Calculated properties

- NiPt2Ag3Bi6 (R-3): HSEsol cell volume V (hexagonal axes, 36 atoms) 828.5 Å³
- PtSn2Nb2S10 (P-3m1, No. 164): rev-vdW-DF2 cell volume V (15 atoms) 309.4 Å³
- TaNb3Mo3Al (R3, No. 146): PBEsol cell volume V (hexagonal axes) 394.3 Å³, number of atoms in the cell 24
- MgGeSb2 (I-42d, No. 122): r2SCAN cell volume V 502.9 Å³, number of formula units Z 4
- Ti3Ir2NiGa3 (P-62m, No. 189): HSE06 cell volume V (Z = 1) 130.2 Å³
- RbKCu2O2 (Amm2, No. 38): HSE06 cell volume V 279.1 Å³, number of formula units Z 2
- SrAsFeMnO6 (R3, No. 146): PET-OMat-S (machine-learned potential) (remark: not the ground state) cell volume V (hexagonal axes) 367.8 Å³, number of atoms in the cell 30
- VO2 (Fm-3m, No. 225): MACE-MPA-0 (machine-learned potential) cell volume V 110.1 Å³, number of atoms in the cell 12, volume per atom 9.175 Å³
- MgSnO3 (I4/mcm, No. 140): PBE cell volume V (Z = 4) 244.9 Å³
- CaAgYZn (P4mm): SOGGA cell volume V 91.98 Å³, number of atoms in the cell 4, volume per atom 23.00 Å³
- Li4PtO4 (I4/m): HSE06 (remark: doubtful: it relaxed to a cell whose proportions differ from the given one's by over 8%) cell volume V (18 atoms) 184.3 Å³, volume per atom 10.24 Å³
- YIn2N3 (P-3m1): MACE-MPA-0 (machine-learned potential) cell volume V 82.26 Å³, number of formula units Z 1
- SnSe (R3m): r2SCAN+rVV10 cell volume V (hexagonal axes) 162.1 Å³, number of formula units Z 3, volume per atom 27.02 Å³
- CeBr8 (C2/c, No. 15): r2SCAN+rVV10 cell volume V 1277 Å³, number of atoms in the cell 36
- MgBeAlF7 (Cmce, No. 64): HSE06 cell volume V (80 atoms) 908.0 Å³
- YGeSb (Cmcm, No. 63): r2SCAN+rVV10 cell volume V (Z = 4) 286.3 Å³
- Sn5SiGe6 (P3m1, No. 156): PET-OMAD-S (machine-learned potential) cell volume V (Z = 1) 327.3 Å³
- HfTi2Mo (Immm, No. 71): MACE-MPA-0 (machine-learned potential) cell volume V (Z = 2) 143.6 Å³
- TiTa2NbC4 (C2/m, No. 12): r2SCAN cell volume V 175.2 Å³, number of atoms in the cell 16, volume per atom 10.95 Å³
- BeHg3Te4 (I-42m, No. 121): LDA cell volume V (Z = 2) 480.4 Å³, volume per atom 30.02 Å³
- RuWN (P4/nmm, No. 129): PBEsol cell volume V (6 atoms) 68.08 Å³, volume per atom 11.35 Å³
- Pd3Ni3Ag2AuIn6 (R3, No. 146): HSE06 cell volume V (hexagonal axes, 45 atoms) 816.8 Å³, volume per atom 18.15 Å³
- Ba2ZrSnO6 (P4/mmm, No. 123): PBE cell volume V 148.3 Å³, number of formula units Z 1
- Fe2RhO4 (Fd-3m, No. 227): PBE+U cell volume V (Z = 8) 655.2 Å³